First-principles data

Task: estimate the r²SCAN+U shifted to the HSE06 gap result for NiTe6O13 (R-3).
Answer: onset of direct absorption at 1 per μm 4.25 eV, theoretical onset above band gap 0.06 eV, onset of direct absorption at 10 per μm 4.34 eV, direct absorption at 589 nm 0.00 per μm and efficiency of an ideal solar cell 0.5 μm thick by direct absorption 0.0 %

Task: estimate the r²SCAN shifted to the HSE06 gap result for Sn4(C2O4)(PO4)2 (P21/c).
Answer: onset of direct absorption at 1 per μm 3.60 eV, theoretical onset above band gap 0.31 eV, onset of direct absorption at 10 per μm 4.90 eV, direct absorption at 589 nm 0.00 per μm and efficiency of an ideal solar cell 0.5 μm thick by direct absorption 1.1 %